We ran GGA-PBEsol on MnAlB (space group C2/m) and found that its cell volume is 122.7 Å³ and its number of formula units Z is 4.
When SrMgH4 (space group Cmc21) is calculated with r2SCAN+rVV10, the unit cell volume (Z = 4) is 293.8 Å³ and the volume per atom is 12.24 Å³.
We ran r2SCAN+D4 on SiHBr (space group C2/m) and found that its cell volume (Z = 4) is 265.2 Å³.
We ran r2SCAN+rVV10 on ScS (space group P6_3/mmc) and found that its volume of the conventional unit cell is 71.44 Å³, its number of formula units Z is 2 and its volume per atom is 17.86 Å³.
We ran GGA-PBEsol on PbHg4S5 (space group I4/mmm) and found that its unit cell volume is 427.9 Å³, its number of atoms in the cell is 20 and its volume per atom is 21.40 Å³.
We ran r²SCAN on Ca5Ge2Bi (space group I4/mcm) and found that its cell volume (Z = 4) is 918.4 Å³ and its volume per atom is 28.70 Å³.
We ran r²SCAN on NiGeP (space group Pmn2_1) and found that its cell volume V is 86.46 Å³, its number of formula units Z is 2 and its volume per atom is 14.41 Å³.
When NbCo (space group Pm-3m) is calculated with r²SCAN, the volume of the conventional unit cell is 29.26 Å³, the number of atoms in the cell is 2 and the volume per atom is 14.63 Å³.
We ran r²SCAN on V3Mn3C4 (space group C2/m) and found that its unit cell volume is 408.8 Å³ and its number of atoms in the cell is 40.
When MgHg3Te4 (space group P-43m) is calculated with WC, the cell volume V is 277.2 Å³ and the number of formula units Z is 1.
When ordered TiS0.5Se0.5Te (space group Pm) is calculated with BEEF-vdW, the unit cell volume is 154.6 Å³, the number of atoms in the cell is 6 and the volume per atom is 25.77 Å³.
When Ruddlesden-Popper Ba2SnO4 (space group I4/mmm) is calculated with PET-OMAD-S (machine-learned potential), the conventional cell volume is 227.9 Å³ and the number of formula units Z is 2.
When HoZnPO (space group R-3m) is calculated with GGA-PBE, the volume of the unit cell (hexagonal axes) is 395.8 Å³ and the number of formula units Z is 6.
When Re2Se3S (space group P-1) is calculated with r2SCAN+rVV10, the volume of the conventional unit cell is 244.7 Å³, the number of formula units Z is 2 and the volume per atom is 20.39 Å³.
We ran rev-vdW-DF2 on kotulskite (PdTe) and found that its cell volume (4 atoms) is 89.75 Å³.
We ran GGA-PBE on K2NaAlAsP (space group Ima2) and found that its volume of the unit cell is 645.8 Å³ and its number of atoms in the cell is 24.
When Sn5S6 (space group C2/m) is calculated with r²SCAN, the unit cell volume (22 atoms) is 588.9 Å³.
We ran MACE-MPA-0+D3(BJ) (machine-learned potential) on CdI2-type SnSe2 and found that its conventional cell volume is 77.26 Å³ and its number of formula units Z is 1.
When Sr2Zn(OH)6 (space group P21/c) is calculated with r²SCAN, the conventional cell volume (Z = 2) is 285.9 Å³.
We ran GGA-PBEsol on In3Sn2GeSb3 (space group R3) and found that its unit cell volume (hexagonal axes) is 734.7 Å³ and its number of formula units Z is 3.
We ran HSE12s on ZrCuIn (space group P6_3mc) and found that its conventional cell volume (6 atoms) is 114.9 Å³.
When Y2TeS (space group P63/mmc) is calculated with GGA-PBEsol, the volume of the unit cell is 191.1 Å³, the number of formula units Z is 2 and the volume per atom is 23.89 Å³.
We ran r2SCAN+D3(BJ) on Al (space group Fm-3m) and found that its unit cell volume (4 atoms) is 62.32 Å³.
We ran r²SCAN on ReRu2B3 (space group I41md) and found that its unit-cell volume is 246.0 Å³ and its number of formula units Z is 4.